Calculated properties

DFT (r2SCAN) run on Ru3YB2 (#191), spin-orbit: if heavy finished: r2SCAN logarithmically averaged phonon energy ħω_log, with the spin-orbit coupling correction if any = 15.1 meV, defect-free London length λL calculated with r2SCAN, including the spin-orbit correction if any = 56 nm, clean-limit coherence length (r2SCAN, with any SOC correction) = 96 nm, superconducting gap variation across the Fermi surface (r2SCAN, SOC-corrected where applicable) = 114 %, λ⟨ω²⟩ (r2SCAN, with any SOC correction) = 400 meV²
DFT (r2SCAN) run on MoB4 (#166), spin-orbit: if heavy finished: r2SCAN logarithmically averaged phonon energy ħω_log, with the spin-orbit coupling correction if any = 39.8 meV, λ⟨ω²⟩ (r2SCAN, with any SOC correction) = 929 meV²